Calculations on Co2Al2PbSi [No. 74] (on the lattice of Co2Al2SiGe) with PBEsol+DMFT yield a Sommerfeld coefficient of 9.012 mJ/(mol K²).
With r²SCAN, we obtain for Hf4Ni3Pd [No. 25] a convex hull distance ΔE_hull of 24 meV atom⁻¹, a crystal binding energy relative to isolated atoms of 5.97 eV/atom, a total DOS at the Fermi energy of 0.59 per eV per atom, a Sommerfeld parameter γ from the bare DOS at EF of 11.12 mJ/(mol K²), a mass density of 12.42 g/cm³ and an energy of formation including the spin-orbit interaction of -0.534 eV/atom.